Computed values

r2SCAN predicts that orthorhombic Y6Ag5Au (Cmmm) has an elastic stiffness C44 of 33.7 GPa, an elastic stiffness C55 of 34.4 GPa and an elastic stiffness C66 of 25.5 GPa.